Compound	Method	Remark	Result
Sc₃RuC₄ in contact with 4H-SiC(0001)	r2SCAN with HSE06 band edges	this method failed its lab check	Ec − EF at the interface 1.35 eV; EF − Ev at the interface 1.79 eV
Sb₂O₃(100) (valentinite structure)/TiAl(101) interface	r2SCAN+rVV10 with HSE06 band edges	-	Ec − EF at the interface 0.87 eV
TiPt₈ in contact with In₂AsP(001)	r2SCAN with HSE06 band edges	this method failed its lab check	Ec − EF at the interface 0.15 eV; EF − Ev at the interface 0.60 eV
tetragonal TaRu(101)/cubic CdSe(110) Schottky contact	r2SCAN+rVV10 with HSE06 band edges	this method failed a lab check: a barrier's change between two metals on one substrate	Ec − EF at the interface -0.40 eV; EF − Ev at the interface 1.79 eV
cubic NiAl(111)/rhombohedral InSe(0001) Schottky contact	r2SCAN+rVV10 with HSE06 band edges	this method failed a lab check: a barrier's change between two metals on one substrate	Ec − EF at the interface -0.17 eV; EF − Ev at the interface 1.29 eV
RhSn₂ in contact with GaN(101̄0)	r2SCAN with HSE06 band edges	this method failed its lab check	Ec − EF at the interface 1.26 eV; EF − Ev at the interface 1.90 eV
Sn(100) on SnO2(110) (rutile structure)	r2SCAN+rVV10 with HSE06 band edges	-	Ec − EF at the interface -0.269 eV
Pb(111) on ZrO2(110) (polar orthorhombic hafnia structure)	r2SCAN+rVV10 with HSE06 band edges	-	Ec − EF at the interface 2.04 eV
YC₂ in contact with SiGe(001)	r2SCAN with HSE06 band edges	this method failed its lab check	Ec − EF at the interface 0.24 eV; EF − Ev at the interface 0.80 eV
cubic TbZn(110)/trigonal Cs₂PtC₂(101̄0) Schottky contact, coincidence cell 2	r2SCAN+rVV10 with HSE06 band edges	this method failed a lab check: a barrier's change between two metals on one substrate; 4f levels left out	Ec − EF at the interface 1.44 eV; EF − Ev at the interface 0.0704 eV
a-Ge₀.₉Ga₀.₁O₁.₉₅ on a 4H-SiC substrate	r2SCAN with hybrid band edges	a learned potential made the glass; this method failed a lab check: barrier for electrons	conduction band discontinuity (Ge₀.₉Ga₀.₁O₁.₉₅ minus 4H-SiC) -0.122 eV
tetragonal TiAl(110)/orthorhombic RuSb₂(010) Schottky contact	r2SCAN+rVV10 with HSE06 band edges	this method failed a lab check: a barrier's change between two metals on one substrate	Ec − EF at the interface -0.13 eV; EF − Ev at the interface 0.65 eV
monoclinic Pt₅Se₄(001)/cubic InSb(110) Schottky contact	r2SCAN+rVV10 with HSE06 band edges	this method failed a lab check: a barrier's change between two metals on one substrate	Ec − EF at the interface 0.00 eV; EF − Ev at the interface 0.09 eV
a-Ta₀.₆Ti₀.₄O₂.₃ on a GaAs substrate	r2SCAN with hybrid band edges	a learned potential made the glass; this method failed its lab check	conduction band discontinuity (Ta₀.₆Ti₀.₄O₂.₃ minus GaAs) 0.857 eV; valence band discontinuity (barrier for holes from GaAs into Ta₀.₆Ti₀.₄O₂.₃) 3.214 eV
TiN(001) on BeAl2O4(100) (olivine structure)	r2SCAN+rVV10 with HSE06 band edges	-	Ec − EF at the interface 4.52 eV
cubic NiSi₂(110)/orthorhombic BaNb₂O₆(010) Schottky contact	r2SCAN+rVV10 with HSE06 band edges	this method failed a lab check: a barrier's change between two metals on one substrate	Ec − EF at the interface 0.239 eV; EF − Ev at the interface 4.10 eV
Sc₂O₃(110) (bixbyite structure)/Au(001) interface	r2SCAN+rVV10 with HSE06 band edges	-	Ec − EF at the interface 3.09 eV
MoSi₂ in contact with InGaP₂(110)	r2SCAN with HSE06 band edges	this method failed a lab check: a barrier's change between two contacts on one III–V crystal; this method failed a lab check: a barrier's change between two nitrides or other such compounds on Si or Ge	Ec − EF at the interface 0.59 eV; EF − Ev at the interface 1.14 eV
VCoSi in contact with ZnTe(001)	r2SCAN with HSE06 band edges	this method failed its lab check	Ec − EF at the interface 1.24 eV; EF − Ev at the interface 0.72 eV
Hf₃Si₂ in contact with Si(111), with Ca segregated at the interface	r2SCAN with HSE06 band edges	this method failed its lab check	Ec − EF at the interface 0.48 eV; EF − Ev at the interface 0.64 eV
orthorhombic ZrSi(010)/tetragonal NbBO₄(110) Schottky contact	r2SCAN+rVV10 with HSE06 band edges	this method failed a lab check: a barrier's change between two metals on one substrate	Ec − EF at the interface 0.499 eV; EF − Ev at the interface 3.80 eV
cubic Pd(111)/orthorhombic K₂SO₄(100) Schottky contact	r2SCAN+rVV10 with HSE06 band edges	this method failed a lab check: a barrier's change between two metals on one substrate	Ec − EF at the interface 4.15 eV; EF − Ev at the interface 3.43 eV
CoAl(110) on SrF2(111) (fluorite structure)	r2SCAN+rVV10 with HSE06 band edges	-	Ec − EF at the interface 3.18 eV
cubic LaPt₂(110)/orthorhombic AlGaN₂(100) [wurtzite (11-20)] Schottky contact	r2SCAN+rVV10 with HSE06 band edges	this method failed a lab check: a barrier's change between two metals on one substrate	Ec − EF at the interface 1.93 eV; EF − Ev at the interface 2.46 eV